Computed values

Compound; Space group; Theory; Volume [Å³ per atom]
Ti5MoN6; C2/m; r2SCAN meta-GGA; 9.6